r2SCAN+rVV10+SOC gives TaPt$_2$Al$_5$ in Fmmm, orthorhombic a unit cell volume of 485.0 Å³ and a number of formula units Z of 4.
r2SCAN+rVV10 predicts that Cu$_2$PtAl in I$\bar{4}$m2, tetragonal has a unit cell volume of 102.9 Å³ and a number of formula units Z of 2.
PBEsol predicts that V3Co in Pm-3n has a unit cell volume (Z = 2) of 96.74 Å³ and a volume per atom of 12.09 Å³.
PBEsol predicts that Hf$_2$Ta$_2$NbCN$_4$ in Cm, monoclinic has a conventional cell volume (Z = 2) of 219.6 Å³.
r²SCAN gives ordered Mg$_{0.5}$Hg$_{0.5}$PbAs$_{1.5}$P$_{0.5}$ in P1, triclinic a unit cell volume (8 atoms) of 231.1 Å³ and a volume per atom of 28.89 Å³.
rev-vdW-DF2 gives Ce$_3$Al in P6$_3$/mmc, hexagonal a unit cell volume of 200.9 Å³ and a number of formula units Z of 2.
PET-OMat-S (machine-learned potential) gives ScYN$_2$ in P4/mmm, tetragonal a unit cell volume of 52.93 Å³ and a number of atoms in the cell of 4.
PBEsol predicts that LiTl$_2$GaF$_6$ in P$\bar{3}$m1, trigonal has a unit-cell volume (Z = 1) of 151.0 Å³.
r2SCAN+D3(BJ) predicts that SnZnO2 in P21/m has a unit cell volume of 117.8 Å³ and a number of atoms in the cell of 8.
PBE predicts that Zr$_2$Nb$_5$Ga in P4/mmm, tetragonal has a unit-cell volume of 151.4 Å³, a number of atoms in the cell of 8 and a volume per atom of 18.93 Å³.
r²SCAN gives Cu$_3$AgSi$_2$Se$_6$ in P1, triclinic a cell volume of 259.7 Å³ and a number of formula units Z of 1.
LDA gives TiAgZnAl in Pmmm, orthorhombic a unit cell volume (4 atoms) of 59.58 Å³ and a volume per atom of 14.90 Å³.
r2SCAN+rVV10 gives Cs$_2$TcI$_2$Br$_4$ in I4/mmm, tetragonal a cell volume (18 atoms) of 648.0 Å³.
r²SCAN predicts that W in Fm$\bar{3}$m, cubic has a unit cell volume (4 atoms) of 65.03 Å³ and a volume per atom of 16.26 Å³.
AM05 predicts that Pb$_2$In$_2$O$_5$ in P4/mmm, tetragonal has a cell volume V of 142.4 Å³, a number of atoms in the cell of 9 and a volume per atom of 15.82 Å³.
r²SCAN predicts that Ca$_3$PdSi$_3$ in Cmcm, orthorhombic has a unit cell volume of 599.8 Å³ and a number of atoms in the cell of 28.